{"formula": "Hf3Bi2Sb", "sg": "Cmcm", "xc": "PBEsol", "volume of the conventional unit cell [Å³]": 559.7, "number of formula units Z": 4, "volume per atom [Å³]": 23.32}
{"formula": "Nb4WMo3", "sg": "P4/mmm", "xc": "r²SCAN", "volume of the conventional unit cell [Å³]": 133.7, "number of atoms in the cell": 8}
{"formula": "Fe5Co4Al", "sg": "P4/mmm", "xc": "r²SCAN", "volume of the conventional unit cell [Å³]": 116.8, "number of formula units Z": 1}
{"formula": "HfW2MoN4", "sg": "Pm", "xc": "PET-OMat-S (machine-learned potential)", "volume of the conventional unit cell [Å³]": 170.4, "number of formula units Z": 2}
{"formula": "FeNi2Pt", "sg": "P4/mmm", "xc": "r²SCAN", "volume of the conventional unit cell [Å³]": 49.04, "number of atoms in the cell": 4, "volume per atom [Å³]": 12.26}
{"formula": "Sr4As2O", "sg": "I4/mmm", "xc": "SevenNet-l3i5 (machine-learned potential)", "volume of the conventional unit cell (Z = 2) [Å³]": 394.0}
{"formula": "LaSn", "sg": "Cmcm", "xc": "SG4", "volume of the conventional unit cell [Å³]": 247.0, "number of atoms in the cell": 8, "volume per atom [Å³]": 30.88}
{"formula": "K2C4N4IBr", "sg": "C2/m", "xc": "PBEsol", "volume of the conventional unit cell [Å³]": 589.6, "number of formula units Z": 2, "volume per atom [Å³]": 24.57}
{"formula": "Al2GaP2As", "sg": "P3m1", "xc": "PBEsol", "volume of the conventional unit cell (6 atoms) [Å³]": 127.0, "volume per atom [Å³]": 21.16}
{"formula": "dolomite-type MgCdC2O6", "xc": "PBE", "volume of the conventional unit cell (hexagonal axes) [Å³]": 321.5, "number of formula units Z": 3}
{"formula": "InGaSb2", "sg": "F-43m", "xc": "PET-OMAD-S+D3(BJ) (machine-learned potential)", "volume of the conventional unit cell (64 atoms) [Å³]": 1946}
{"formula": "Na4Cu3Cr6Se12", "sg": "P1", "xc": "r²SCAN+rVV10", "volume of the conventional unit cell [Å³]": 485.8, "number of atoms in the cell": 25}
{"formula": "KMn8O16", "sg": "P1", "xc": "r²SCAN+U", "volume of the conventional unit cell [Å³]": 276.2, "number of formula units Z": 1}
{"formula": "Hf2GeO2", "sg": "P2_1/m", "xc": "r²SCAN", "volume of the conventional unit cell (Z = 16) [Å³]": 1205}
{"formula": "SrCuMn2O5", "sg": "P2_12_12_1", "xc": "r²SCAN+U", "volume of the conventional unit cell (36 atoms) [Å³]": 418.3}
{"formula": "ZrGa3", "sg": "I4/mmm", "xc": "PBE", "volume of the conventional unit cell (Z = 2) [Å³]": 140.9}